| crystal | space group | system | lab value | functional | computed band gap [eV] |
|---|---|---|---|---|---|
| zirconium orthogermanate | Cm, no. 8 | on the lattice of TiGeO4 | - | HSE | 5.33 |
| GaB3P4 | Cm, no. 8 | - | - | HSE | 1.14 |
| Sb4AlP4As | I-4m2 | - | - | HSE | 0.00 |
| Ba4Ga4SnSe12 | P-42_1c, no. 114 | - | band gap 2.16 eV (tetragonal) | HSE | 2.41 |